| Crystal | Space group | System | Theory | Surface electron affinity (EA) [eV] |
|---|---|---|---|---|
| La2Te4O11 | C2/c | (101) surface, ending in Te over O, from the bulk band edges | DFT-HSE06 | 1.62 |
| AlCrSbO6 | P42nm | (110) surface, ending in 3 O over Al2Cr2Sb2O6, from the bulk band edges | r2SCAN+U | 6.50 |